| Formula | Symmetry | Theory | Result |
|---|---|---|---|
| CoPd₂NiGe₈ | C2, monoclinic | PBEsol | volume of the conventional unit cell (Z = 2) 377.6 Å³ |
| GaAlN₂ | R3m, rhombohedral | PBEsol | volume of the unit cell (hexagonal axes) 131.3 Å³; number of atoms in the cell 12 |